{"compound": "CaIn₂SnBi₂", "space_group": "Pmc2₁", "method": "DFT (PBEsol)", "cell volume V [Å³]": 353.6, "number of atoms in the cell": 12}